DFT results

compound; symmetry; system; method; result; experiment
In2AlAs2Sb; Imm2; +1.5% shear, axes [010] and [001]; PET-OMAD-S (machine-learned potential); "strain-induced change in total energy 0.672 meV atom⁻¹; shear stress 0.499 GPa"; -
Li4(BH4)Cl3; Cmc21; -; r2SCAN meta-GGA; net spin moment 0.00 μB per atom; -
manganese fluoride MnF4; I41md; -; r2SCAN+U; calculated lowest direct bandgap 2.35 eV; -
corundum-type Mg4Ta2O9; P-3c1; -; r2SCAN+rVV10; "density 6.25 g/cm^3; decomposition energy (negative if stable) -26 meV atom⁻¹; atomization energy per atom 6.45 eV atom⁻¹"; -
zinc-blende GaP; F-43m; -1% biaxial strain in the (111) plane; PBE+D4; "average electronic part of the relative permittivity 10.23; n_avg (long-wavelength limit, mean over directions) 3.199"; unstrained GaP (F-43m): electronic permittivity 9.1 (optical dielectric constant), refractive index 3.45 (at 560 nm)
cubic ZnTe; -; (001) in-plane biaxial strain of -0.5%; WC; CBM effective mass 0.08 m₀; unstrained ZnTe (cubic (Td), F-43m): electron mass 0.12 m_e (single crystal)
vanadium ruthenium silicide VRuSi; F-43m; -; PET-OMAD-S (machine-learned potential); "longitudinal sound speed in the polycrystalline material 6.187 km s⁻¹; shear sound speed (polycrystalline) 2.428 km s⁻¹; Debye temperature from elastic wave velocities 331.9 K"; -
scandium molybdenum oxide Sc2MoO6; C2; -; r2SCAN+rVV10; V/N 12.6 A^3/atom; -
SrOsO5; P212121; -; r2SCAN+rVV10; "density 6.50 g/cm^3; decomposition energy (negative if stable) -5 meV atom⁻¹; atomization energy per atom 5.30 eV atom⁻¹"; -
PbFCl-type CaHBr; -; -; the Bethe-Salpeter equation (on r2SCAN's bands); "Bethe-Salpeter binding energy Eb of the first singlet exciton 0.519 eV; offset above S1 of the lowest singlet exciton that is not optically dark 73 meV; exciton singlet–triplet splitting 440.9 meV"; -
Sn2CGe; R3m; neutral Sn vacancy (3-fold site), 28-atom cell; RPBE; D(E) averaged from about 0.4 eV below to about 0.4 eV above EF 0.283 states/eV per atom; -
0.5 µm layer of doped (1 × 10¹⁵/cm³) GaAs; -; -; band-to-band tunnelling in the simulated diode, from HSE06-matched PBE bands; decimal logarithm of the current density due to tunnelling at breakdown -10.8 A/cm²; -
strontium beryllium bromide SrBe2Br6; C2/m; -; HSE06 hybrid DFT; calculated lowest direct bandgap 5.38 eV; -
indium gallium aluminum nitride InGa3Al2N6; Cm; -; GGA-PBEsol; V/N 11.7 A^3/atom; -
Cs2Sn5Xe3S10; C2/m; -; r2SCAN meta-GGA; "density 4.43 g/cm^3; decomposition energy (negative if stable) 64 meV atom⁻¹; atomization energy per atom 2.93 eV atom⁻¹"; -
tetragonal CsO2; -; (110) in-plane biaxial strain of +2%; GGA-PBEsol; "D(E) averaged from about 0.2 eV below to about 0.2 eV above EF 2.154 states/eV per atom; mean Fermi speed 0.929 10⁵ m/s; orientationally averaged unscreened plasma frequency 1.809 eV; bulk resistivity × MFP, directional mean 14.27 10⁻¹⁶ Ω m²; strain-induced change in total energy 3.438 meV atom⁻¹; average in-plane stress (σxx + σyy)/2 (tensile > 0) 0.996 GPa"; -